We ran CHGNet 0.3.0 (machine-learned potential) on MnTe (space group Cmcm, no. 63) (remark: doubtful) and found that its volume of the conventional unit cell is 181.9 Å³, its number of formula units Z is 4 and its volume per atom is 22.73 Å³.
We ran DFT-HSE06 on Al6VNb (space group P4/mmm, no. 123) and found that its volume of the conventional unit cell is 120.5 Å³, its number of formula units Z is 1 and its volume per atom is 15.06 Å³.
We ran DFT-r2SCAN on PuBi2Li3Se6 (space group C2/m, no. 12) and found that its volume of the conventional unit cell (24 atoms) is 586.6 Å³ and its volume per atom is 24.44 Å³.
We ran MACE-MPA-0 (machine-learned potential) on monoclinic HfO2 (space group P21/c) and found that its volume of the conventional unit cell is 141.0 Å³, its number of atoms in the cell is 12 and its volume per atom is 11.75 Å³.
When PbCo4Mn4Si3 (space group Pm, no. 6) is calculated with DFT-PBE, the volume of the conventional unit cell is 157.9 Å³ and the number of atoms in the cell is 12.
We ran DFT-r2SCAN on PdAg2Cl5 (space group P-1, no. 2) and found that its volume of the conventional unit cell (16 atoms) is 376.3 Å³.
When ordered PbHf0.5Zr0.5O3 (space group R3m, no. 160) is calculated with MACE-MPA-0 (machine-learned potential), the volume of the conventional unit cell (hexagonal axes, 30 atoms) is 449.8 Å³.
When AlCu6Ge (space group Pmm2, no. 25) is calculated with DFT-PBEsol, the volume of the conventional unit cell (8 atoms) is 96.93 Å³.
We ran DFT-PBE on YPtBi (space group F-43m) and found that its volume of the conventional unit cell (12 atoms) is 306.3 Å³.
We ran rigid-ion Morse (force field) on CaSrO2 (space group P-4m2, no. 115) and found that its volume of the conventional unit cell is 82.78 Å³, its number of formula units Z is 1 and its volume per atom is 20.70 Å³.
When Mg5Rh2Pd (space group P4mm) is calculated with DFT-r2SCAN, the volume of the conventional unit cell is 132.2 Å³ and the number of formula units Z is 1.
When RbBiHgCl6 (space group P-31c) is calculated with r2SCAN+rVV10, the volume of the conventional unit cell is 585.7 Å³, the number of formula units Z is 2 and the volume per atom is 32.54 Å³.
We ran MS0 on PbCaS2 (space group P4/mmm, no. 123) and found that its volume of the conventional unit cell is 100.7 Å³ and its number of atoms in the cell is 4.
We ran DFT-PBEsol on Na2Se (space group I4/mmm, no. 139) and found that its volume of the conventional unit cell (Z = 2) is 155.5 Å³.
When AlGaN2 (space group P3m1, no. 156) is calculated with revPBE, the volume of the conventional unit cell is 46.38 Å³ and the number of formula units Z is 1.
We ran PET-OMat-S (machine-learned potential) on MnMoTaGe (space group F-43m, no. 216) and found that its volume of the conventional unit cell is 239.5 Å³, its number of formula units Z is 4 and its volume per atom is 14.97 Å³.
We ran r2SCAN+rVV10 on CsTaB2O6 (space group Pmn21) and found that its volume of the conventional unit cell is 288.0 Å³ and its number of formula units Z is 2.
When ScZr3CN3 (space group Pm-3m) is calculated with DFT-r2SCAN, the volume of the conventional unit cell (8 atoms) is 97.20 Å³.
When In2LaCsCl6 (space group R3, no. 146) is calculated with AM05, the volume of the conventional unit cell (hexagonal axes) is 1152 Å³ and the number of formula units Z is 3.
When Dy2O3 (space group R-3c) is calculated with DFT-r2SCAN, the volume of the conventional unit cell (hexagonal axes, 30 atoms) is 434.7 Å³ and the volume per atom is 14.49 Å³.
When RbScC2O6 (space group R-3, no. 148) is calculated with DFT-r2SCAN, the volume of the conventional unit cell (hexagonal axes) is 407.1 Å³ and the number of formula units Z is 3.
When InCuZr (space group P63/mmc, no. 194) is calculated with DFT (LDA), the volume of the conventional unit cell is 103.9 Å³ and the number of atoms in the cell is 6.
When zinc-blende GaN (space group F-43m, no. 216) is calculated with PET-OMAD-S (machine-learned potential), the volume of the conventional unit cell is 91.08 Å³ and the number of formula units Z is 4.
When Pb7CuTi15NbO40 (space group Cm) is calculated with r2SCANh, the volume of the conventional unit cell (Z = 2) is 1756 Å³.